1. LaPdGaAl in R3m: PET-OMAD-S (machine-learned potential) formation energy per atom -0.73 eV atom⁻¹
2. Y2Ge5 in Pmmn, #59: r²SCAN formation energy per atom -0.55 eV atom⁻¹